DFT results

Q: What does PET-OMAD-S (machine-learned potential) give for ScAgTe2 (P-421m, #113)?
A: The volume of the unit cell is 203.1 Å³, the number of atoms in the cell is 8 and the volume per atom is 25.38 Å³.

Task: estimate the r²SCAN result for Ba2Hf2Ge3O12 (P21, #4).
Answer: volume of the unit cell (76 atoms) 1125 Å³

Task: estimate the N12-SX result for Zn2Ge2P3As (C2, #5).
Answer: volume of the unit cell 327.9 Å³ and number of formula units Z 2

Task: estimate the r²SCAN+SOC result for Au2Zn (Cmc21, #36).
Answer: volume of the unit cell 200.2 Å³, number of atoms in the cell 12 and volume per atom 16.68 Å³

Task: estimate the PBE+U result for Ca2WVO6 (P21/c, #14).
Answer: volume of the unit cell (20 atoms) 245.4 Å³ and volume per atom 12.27 Å³

Task: estimate the SevenNet-l3i5+D3(BJ) (machine-learned potential) result for Tl4H4TeSe3 (P1, #1) (remark: doubtful).
Answer: volume of the unit cell 313.0 Å³ and number of atoms in the cell 12

Task: estimate the r²SCAN result for Y3Cu2Ga7 (Cmmm, #65).
Answer: volume of the unit cell (Z = 2) 445.4 Å³ and volume per atom 18.56 Å³

Q: What does EAM (force field) give for Mg4Co (Ibam, #72) (remark: doubtful: it relaxed to a cell whose proportions differ from the given one's by over 8%)?
A: The volume of the unit cell (20 atoms) is 417.8 Å³.

Q: What does PBE give for LuLaRu6Si4 (P6/mmm, #191)?
A: The volume of the unit cell (Z = 1) is 197.7 Å³.

Task: estimate the PBEsol result for CoPdAgIn (Pmmm) (remark: doubtful: it relaxed to a cell whose proportions differ from the given one's by over 8%).
Answer: volume of the unit cell (Z = 1) 61.04 Å³

Task: estimate the PBEsol result for AuGaS2 (P42/m).
Answer: volume of the unit cell 220.2 Å³, number of formula units Z 2 and volume per atom 27.53 Å³

Task: estimate the r²SCAN+rVV10 result for Cu2NiSn (Fm-3m).
Answer: volume of the unit cell 213.3 Å³, number of atoms in the cell 16 and volume per atom 13.33 Å³